Calculated properties

PET-OMat, harmonic, at constant volume, on a structure that the potential relaxed and DFT didn't predicts that Co3OF4 [Imm2] has a constant-volume heat capacity C_V at 298 K (MLIP, harmonic approximation) of 171.2 J/(mol K).
a learned potential, harmonic, at constant volume, on a structure that the potential relaxed and DFT didn't gives La2IClO6 [P21212] (element: I) a constant-volume heat capacity C_V at 298 K (MLIP, harmonic approximation) of 193 J/(mol K).
a learned potential, harmonic, at constant volume, on a structure that the potential relaxed and DFT didn't predicts that GeIr2Se3 [R-3] (element: Ge) has a constant-volume heat capacity C_V at 298 K (MLIP, harmonic approximation) of 139.8 J/(mol K).
a learned potential, harmonic, at constant volume, on a structure that the potential relaxed and DFT didn't predicts that YRu [Pm-3m] has a constant-volume heat capacity C_V at 298 K (MLIP, harmonic approximation) of 48.0 J/(mol K).
a learned potential, harmonic, at constant volume, on a structure that the potential relaxed and DFT didn't predicts that Ni2H3AsO6 [Cm] has a constant-volume heat capacity C_V at 298 K (MLIP, harmonic approximation) of 168 J/(mol K).
a learned potential, harmonic, at constant volume, on a structure that the potential relaxed and DFT didn't predicts that Te6O11Cl2 [P21] has a constant-volume heat capacity C_V at 298 K (MLIP, harmonic approximation) of 380 J/(mol K).
a learned potential, harmonic, at constant volume, on a structure that the potential relaxed and DFT didn't predicts that CuZnTlP4 [I-4m2] (element: Tl) has a constant-volume heat capacity C_V at 298 K (MLIP, harmonic approximation) of 155.4 J/(mol K).
a learned potential, harmonic, at constant volume, on a structure that the potential relaxed and DFT didn't gives LiAgBr2 [P-4m2] a constant-volume heat capacity C_V at 298 K (MLIP, harmonic approximation) of 94.0 J/(mol K).
PET-OMat, harmonic, at constant volume, on a structure that the potential relaxed and DFT didn't predicts that Ba2Mn2O5 [I4/mmm] has a constant-volume heat capacity C_V at 298 K (MLIP, harmonic approximation) of 199.8 J/(mol K).
a learned potential, harmonic, at constant volume, on a structure that the potential relaxed and DFT didn't gives TlAgTiTe3 [P21/m] a constant-volume heat capacity C_V at 298 K (MLIP, harmonic approximation) of 145.2 J/(mol K).
a learned potential, harmonic, at constant volume, on a structure that the potential relaxed and DFT didn't gives Ca6BiAsN2 [P4/mmm] a constant-volume heat capacity C_V at 298 K (MLIP, harmonic approximation) of 224 J/(mol K).
a learned potential, harmonic, at constant volume, on a structure that the potential relaxed and DFT didn't gives K2Al2As2O7 [P-3m1] a constant-volume heat capacity C_V at 298 K (MLIP, harmonic approximation) of 238 J/(mol K).
a learned potential, harmonic, at constant volume, on a structure that the potential relaxed and DFT didn't gives CuMg2SbS4 [R3m] a constant-volume heat capacity C_V at 298 K (MLIP, harmonic approximation) of 184.0 J/(mol K).
a learned potential, harmonic, at constant volume, on a structure that the potential relaxed and DFT didn't gives LiMnGeF7 [Pnn2] a constant-volume heat capacity C_V at 298 K (MLIP, harmonic approximation) of 200 J/(mol K).
a learned potential, harmonic, at constant volume, on a structure that the potential relaxed and DFT didn't predicts that Na2AgVSe4 [I-42m] (element: Na) has a constant-volume heat capacity C_V at 298 K (MLIP, harmonic approximation) of 189.6 J/(mol K).
a learned potential, harmonic, at constant volume, on a structure that the potential relaxed and DFT didn't gives rubidium indium diselenide (RbInSe2) [I4/mcm] a constant-volume heat capacity C_V at 298 K (MLIP, harmonic approximation) of 96.4 J/(mol K).